DFT results

Q: What does SevenNet-l3i5 (machine-learned potential) give for Ca2IrO4 in I4/mmm?
A: The cell volume is 183.4 Å³ and the number of formula units Z is 2.

Task: estimate the PET-OMAD-S (machine-learned potential) result for B6As5Sb in Cm.
Answer: unit cell volume 343.1 Å³ and number of formula units Z 2